Calculations on holes in AgRhSe2 (space group R-3m) with r²SCAN+SOC (remark: The undoped crystal's own electrons and holes change the coefficient by 10 μV/K or more up to 10¹⁸ per cm³ at 300 K, up to 10²⁰ at 600 K and up to 10²⁰ at 900 K, and the second set's often at heavier doping and lower temperature too. Those values, of which some even have their sign reversed, hang on the gap, and on giving electrons and holes the same relaxation time. r2SCAN usually makes a gap too narrow. HSE06 gives these bands a gap of 0.70 eV) yield a maximum S²σ/τ at 300 K of 9.3 ×10¹⁰ W/(m K² s), a maximum S²σ/τ at 600 K of 23 ×10¹⁰ W/(m K² s) and a maximum S²σ/τ at 900 K of 38 ×10¹⁰ W/(m K² s). With HSE06+SOC, we obtain for hole-type charge carriers in Ba2Ca2P2O (space group I4/mmm) a maximum S²σ/τ at 300 K of 6.1 ×10¹⁰ W/(m K² s). Calculations on hole-type charge carriers in Ga2TeS2 (space group I4_1md) with HSE06+SOC yield a maximum S²σ/τ at 300 K of 14 ×10¹⁰ W/(m K² s), a maximum S²σ/τ at 600 K of 20 ×10¹⁰ W/(m K² s) and a maximum S²σ/τ at 900 K of 23 ×10¹⁰ W/(m K² s). Calculations on holes in TmAuSn (space group F-43m) with HSE yield a maximum S²σ/τ at 300 K of 12 ×10¹⁰ W/(m K² s), a maximum S²σ/τ at 600 K of 31 ×10¹⁰ W/(m K² s) and a maximum S²σ/τ at 900 K of 53 ×10¹⁰ W/(m K² s). Calculations on negative charge carriers (e⁻) in Y3Ag3SnS8 (space group R-3m) with HSE06+SOC yield a maximum S²σ/τ at 300 K of 4.8 ×10¹⁰ W/(m K² s), a maximum S²σ/τ at 600 K of 14 ×10¹⁰ W/(m K² s) and a maximum S²σ/τ at 900 K of 23 ×10¹⁰ W/(m K² s). With HSE06+SOC, we obtain for hole-type charge carriers in MgAl2Se4 (space group R-3m) a maximum S²σ/τ at 300 K of 3.6 ×10¹⁰ W/(m K² s), a maximum S²σ/τ at 600 K of 14 ×10¹⁰ W/(m K² s) and a maximum S²σ/τ at 900 K of 28 ×10¹⁰ W/(m K² s). Calculations on negative charge carriers (e⁻) in TlSe-type In0.5Ga0.5Se with HSE06+SOC yield a max. power factor/τ (Seebeck magnitude ≥ 100 μV/K, T = 300 K) of 2.5 ×10¹⁰ W/(m K² s), a max. power factor/τ (Seebeck magnitude ≥ 100 μV/K, T = 600 K) of 8.6 ×10¹⁰ W/(m K² s) and a max. power factor/τ (Seebeck magnitude ≥ 100 μV/K, T = 900 K) of 19 ×10¹⁰ W/(m K² s). Calculations on electrons in SrO2 (space group C2/c) with r²SCAN+SOC yield a maximum S²σ/τ at 300 K of 10 ×10¹⁰ W/(m K² s), a maximum S²σ/τ at 600 K of 26 ×10¹⁰ W/(m K² s) and a maximum S²σ/τ at 900 K of 44 ×10¹⁰ W/(m K² s). With r²SCAN+SOC, we obtain for negative charge carriers (e⁻) in Ba3Cu2Sc2O5S2 (space group I4/mmm) a max. power factor/τ (Seebeck magnitude ≥ 100 μV/K, T = 900 K) of 12 ×10¹⁰ W/(m K² s). Calculations on electrons in PbSb2O6-type CaSb2O6 (space group P-31m) with HSE06+SOC yield a maximum S²σ/τ at 300 K of 2.7 ×10¹⁰ W/(m K² s), a maximum S²σ/τ at 600 K of 7.4 ×10¹⁰ W/(m K² s) and a maximum S²σ/τ at 900 K of 13 ×10¹⁰ W/(m K² s). With r²SCAN+SOC, we obtain for electrons in PrAsS (space group Pnma) (remark: The undoped crystal's own electrons and holes change the coefficient by 10 μV/K or more up to 10¹⁸ per cm³ at 300 K, up to 10¹⁹ at 600 K and up to 10²⁰ at 900 K, and the second set's often at heavier doping and lower temperature too. Those values hang on the gap, and on giving electrons and holes the same relaxation time. r2SCAN usually makes a gap too narrow. In the DFT code and without spin-orbit coupling, HSE06 gives these bands a gap of 0.05 eV) a maximum S²σ/τ at 300 K of 16 ×10¹⁰ W/(m K² s), a maximum S²σ/τ at 600 K of 38 ×10¹⁰ W/(m K² s) and a maximum S²σ/τ at 900 K of 63 ×10¹⁰ W/(m K² s). With HSE06+SOC, we obtain for negative charge carriers (e⁻) in CaSn2Se3 (space group Immm) a maximum S²σ/τ at 300 K of 13 ×10¹⁰ W/(m K² s), a maximum S²σ/τ at 600 K of 37 ×10¹⁰ W/(m K² s) and a maximum S²σ/τ at 900 K of 64 ×10¹⁰ W/(m K² s). Calculations on hole-type charge carriers in ZnGa2TeSe3 (space group P1) with r²SCAN+SOC yield a maximum S²σ/τ at 300 K of 7.8 ×10¹⁰ W/(m K² s), a maximum S²σ/τ at 600 K of 25 ×10¹⁰ W/(m K² s) and a maximum S²σ/τ at 900 K of 42 ×10¹⁰ W/(m K² s). Calculations on hole-type charge carriers in YAG (Y3Al5O12) (space group Ia-3d) with r²SCAN+SOC yield a maximum S²σ/τ at 300 K of 9.1 ×10¹⁰ W/(m K² s), a maximum S²σ/τ at 600 K of 12 ×10¹⁰ W/(m K² s) and a maximum S²σ/τ at 900 K of 12 ×10¹⁰ W/(m K² s). With r²SCAN+SOC, we obtain for hole-type charge carriers in Pt2In2O7 (space group Fd-3m) a maximum S²σ/τ at 300 K of 5.9 ×10¹⁰ W/(m K² s), a maximum S²σ/τ at 600 K of 15 ×10¹⁰ W/(m K² s) and a maximum S²σ/τ at 900 K of 20 ×10¹⁰ W/(m K² s). With r²SCAN+SOC, we obtain for negative charge carriers (e⁻) in CuScZrS4 (space group Imma) (remark: The undoped crystal's own electrons and holes change the coefficient by 10 μV/K or more up to 10¹⁸ per cm³ at 300 K, up to 10¹⁹ at 600 K and up to 10²⁰ at 900 K, and the second set's often at heavier doping and lower temperature too. Those values hang on the gap, and on giving electrons and holes the same relaxation time. r2SCAN usually makes a gap too narrow. HSE06 gives these bands a gap of 0.74 eV) a max. power factor/τ (Seebeck magnitude ≥ 100 μV/K, T = 300 K) of 1.5 ×10¹⁰ W/(m K² s) and a max. power factor/τ (Seebeck magnitude ≥ 100 μV/K, T = 600 K) of 4.7 ×10¹⁰ W/(m K² s). With r²SCAN+SOC, we obtain for hole-type charge carriers in Ba4As2S (space group I-42d) a maximum S²σ/τ at 300 K of 11 ×10¹⁰ W/(m K² s), a maximum S²σ/τ at 600 K of 16 ×10¹⁰ W/(m K² s) and a maximum S²σ/τ at 900 K of 16 ×10¹⁰ W/(m K² s). Calculations on hole-type charge carriers in MgAu2O4 (space group I4_1/a) with r²SCAN+SOC yield a maximum S²σ/τ at 300 K of 63 ×10¹⁰ W/(m K² s), a maximum S²σ/τ at 600 K of 96 ×10¹⁰ W/(m K² s) and a maximum S²σ/τ at 900 K of 110 ×10¹⁰ W/(m K² s). Calculations on negative charge carriers (e⁻) in GaAlO3 (space group R32) with HSE06+SOC yield a maximum S²σ/τ at 300 K of 2.4 ×10¹⁰ W/(m K² s), a maximum S²σ/τ at 600 K of 6.7 ×10¹⁰ W/(m K² s) and a maximum S²σ/τ at 900 K of 12 ×10¹⁰ W/(m K² s). With HSE06+SOC, we obtain for negative charge carriers (e⁻) in Rb2U3O8(TeO3)2 (space group P-1) (remark: The electrons are so heavy that they may hop rather than move in bands, which the calculation assumes) a maximum S²σ/τ at 300 K of 4.9 ×10¹⁰ W/(m K² s), a maximum S²σ/τ at 600 K of 4.6 ×10¹⁰ W/(m K² s) and a maximum S²σ/τ at 900 K of 4.5 ×10¹⁰ W/(m K² s). Calculations on holes in AgCd2AlSe4 (space group I-42m) with r²SCAN+SOC yield a maximum S²σ/τ at 300 K of 19 ×10¹⁰ W/(m K² s), a maximum S²σ/τ at 600 K of 37 ×10¹⁰ W/(m K² s) and a maximum S²σ/τ at 900 K of 46 ×10¹⁰ W/(m K² s). Calculations on negative charge carriers (e⁻) in ordered SbTe0.5S2.5 (space group Cmcm) with r²SCAN+SOC (remark: The undoped crystal's own electrons and holes change the coefficient by 10 μV/K or more up to 10¹⁸ per cm³ at 600 K and up to 10¹⁹ at 900 K, and the second set's often at heavier doping and lower temperature too. Those values hang on the gap, and on giving electrons and holes the same relaxation time. r2SCAN usually makes a gap too narrow) yield a maximum S²σ/τ at 300 K of 16 ×10¹⁰ W/(m K² s), a maximum S²σ/τ at 600 K of 40 ×10¹⁰ W/(m K² s) and a maximum S²σ/τ at 900 K of 61 ×10¹⁰ W/(m K² s). Calculations on hole-type charge carriers in Y4MgSe7 (space group Cm) with r²SCAN+SOC (remark: The undoped crystal's own electrons and holes change the coefficient by 10 μV/K or more up to 10¹⁸ per cm³ at 900 K, and the second set's often at heavier doping and lower temperature too. Those values hang on the gap, and on giving electrons and holes the same relaxation time. r2SCAN usually makes a gap too narrow. HSE06 gives these bands a gap of 1.31 eV) yield a maximum S²σ/τ at 300 K of 4.2 ×10¹⁰ W/(m K² s), a maximum S²σ/τ at 600 K of 11 ×10¹⁰ W/(m K² s) and a maximum S²σ/τ at 900 K of 18 ×10¹⁰ W/(m K² s). With r²SCAN+SOC, we obtain for hole-type charge carriers in Ba2MgP2 (space group Cmc2_1) a maximum S²σ/τ at 300 K of 5.6 ×10¹⁰ W/(m K² s), a maximum S²σ/τ at 600 K of 16 ×10¹⁰ W/(m K² s) and a maximum S²σ/τ at 900 K of 24 ×10¹⁰ W/(m K² s). Calculations on negative charge carriers (e⁻) in BaSr2Bi2 (space group P-3m1) with HSE06+SOC yield a maximum S²σ/τ at 300 K of 9.6 ×10¹⁰ W/(m K² s), a maximum S²σ/τ at 600 K of 30 ×10¹⁰ W/(m K² s) and a maximum S²σ/τ at 900 K of 47 ×10¹⁰ W/(m K² s). With HSE06+SOC, we obtain for holes in LaTaO4 (space group I41/a) a maximum S²σ/τ at 300 K of 26 ×10¹⁰ W/(m K² s), a maximum S²σ/τ at 600 K of 31 ×10¹⁰ W/(m K² s) and a maximum S²σ/τ at 900 K of 31 ×10¹⁰ W/(m K² s). Calculations on hole-type charge carriers in Bi3AsTe3 (space group P2_1/m) with r²SCAN+SOC (remark: The undoped crystal's own electrons and holes change the coefficient by 10 μV/K or more up to 10²⁰ per cm³ at 300 K, up to 10²¹ at 600 K and up to 10²¹ at 900 K, and the second set's often at heavier doping and lower temperature too. Those values, of which some even have their sign reversed, hang on the overlap, and on giving electrons and holes the same relaxation time. r2SCAN can close a real gap. HSE06 gives these bands no gap) yield a maximum S²σ/τ at 300 K of 6.7 ×10¹⁰ W/(m K² s), a maximum S²σ/τ at 600 K of 14 ×10¹⁰ W/(m K² s) and a maximum S²σ/τ at 900 K of 5.5 ×10¹⁰ W/(m K² s). With r²SCAN+SOC, we obtain for negative charge carriers (e⁻) in ordered ZnTe0.5S0.5 (space group Cm) a max. power factor/τ (Seebeck magnitude ≥ 100 μV/K, T = 600 K) of 4.3 ×10¹⁰ W/(m K² s) and a max. power factor/τ (Seebeck magnitude ≥ 100 μV/K, T = 900 K) of 10 ×10¹⁰ W/(m K² s). Calculations on holes in SrRh2B2 (space group Fddd) with HSE06+SOC yield a maximum S²σ/τ at 300 K of 2.1 ×10¹⁰ W/(m K² s), a maximum S²σ/τ at 600 K of 11 ×10¹⁰ W/(m K² s) and a maximum S²σ/τ at 900 K of 20 ×10¹⁰ W/(m K² s). Calculations on electrons in Cu2SiS3 (space group Imm2) with r²SCAN+SOC (remark: The undoped crystal's own electrons and holes change the coefficient by 10 μV/K or more up to 10¹⁹ per cm³ at 600 K and up to 10²⁰ at 900 K, and the second set's often at heavier doping and lower temperature too. Those values hang on the gap, and on giving electrons and holes the same relaxation time. r2SCAN usually makes a gap too narrow. HSE06 gives these bands a gap of 1.14 eV) yield a maximum S²σ/τ at 300 K of 10 ×10¹⁰ W/(m K² s), a maximum S²σ/τ at 600 K of 31 ×10¹⁰ W/(m K² s) and a maximum S²σ/τ at 900 K of 56 ×10¹⁰ W/(m K² s). Calculations on negative charge carriers (e⁻) in Sr2GeO4 (space group Fddd) with HSE06+SOC yield a maximum S²σ/τ at 300 K of 2.6 ×10¹⁰ W/(m K² s), a maximum S²σ/τ at 600 K of 7.4 ×10¹⁰ W/(m K² s) and a maximum S²σ/τ at 900 K of 13 ×10¹⁰ W/(m K² s). Calculations on negative charge carriers (e⁻) in SbTeSe (space group C2/m) with r²SCAN+SOC (remark: The undoped crystal's own electrons and holes change the coefficient by 10 μV/K or more up to 10¹⁹ per cm³ at 300 K, up to 10²⁰ at 600 K and up to 10²⁰ at 900 K, and the second set's often at heavier doping and lower temperature too. Those values, of which some even have their sign reversed, hang on the overlap, and on giving electrons and holes the same relaxation time. r2SCAN can close a real gap. HSE06 gives these bands a gap of 0.21 eV) yield a maximum S²σ/τ at 300 K of 12 ×10¹⁰ W/(m K² s), a maximum S²σ/τ at 600 K of 35 ×10¹⁰ W/(m K² s) and a maximum S²σ/τ at 900 K of 57 ×10¹⁰ W/(m K² s).